* RuTiSi (space group Ima2, orthorhombic), 99Ru Mössbauer spectroscopy: r²SCAN mean IS (vs. metallic Ru) -0.18 mm/s
* In2Ru3La12 (space group I4/mmm, tetragonal), 99Ru Mössbauer spectroscopy: r²SCAN mean IS (vs. metallic Ru) 0.13 mm/s